DFT results

- AuAsF6 (Fm-3m): SevenNet-l3i5 (machine-learned potential) volume of the unit cell 621.0 Å³, number of formula units Z 4
- EuFe4Cm3O12 (Pm): r2SCAN+U volume of the unit cell (20 atoms) 235.8 Å³